Calculated properties

crystal & symmetry & system & theory & remark & result \\
\hline
CoFeO5P & Pnma & 300 K & r2SCAN+U & - & lattice thermal conductivity along the a axis within a single 100 nm grain 2.2 W m⁻¹ K⁻¹; phonon thermal conductivity in the b direction inside one 100 nm grain 3.7 W m⁻¹ K⁻¹; κL along c in a single 100 nm grain 2.3 W m⁻¹ K⁻¹ \\
SrIrAlSi2 & I-4m2 & - & HSE06 & - & calculated bandgap energy 0.00 eV \\
MoPd2Pt2 & C2/m & - & MACE-MPA-0 (machine-learned potential) & - & ΔEf -0.21 eV atom⁻¹ \\
Si4TaZr5 & P4/m & point defect H_i^{0}, 30-atom supercell & mBEEF & - & density of states within about 0.4 eV of the Fermi energy 0.531 states/eV per atom \\
Cu2P7 & C2/m & interstitial H & r2SCAN with HSE06 band edges & further charges may be stable & charge-state transition level (1+/1-) referenced to the VBM 0.76 eV; charge-state transition level (1+/1-) under the CBM 0.53 eV \\
potassium indium diphosphate & P2_1/c & - & r²SCAN & - & mean onsite force constant of the potassium atoms 31 N/m; mean onsite force constant of the indium atoms 291 N/m; mean onsite force constant of the phosphorus atoms 1032 N/m; mean onsite force constant of the oxygen atoms 364 N/m \\
MgNi2Al & P4/mmm & - & PBEsol & - & lowest ω_opt(Γ) (< 0 if imaginary) 172.2 cm⁻¹ \\
InIrZr & P-62m & - & r²SCAN & - & Drude plasma energy ħΩ_p 1.87 eV; vF,rms 2.98 ×10⁵ m/s; ρλ 45.6 ×10⁻¹⁶ Ω m²; lowest free-carrier plasma energy 1.80 eV; ωp,max 1.99 eV; resistivity × MFP along the best axis 42.1 ×10⁻¹⁶ Ω m² \\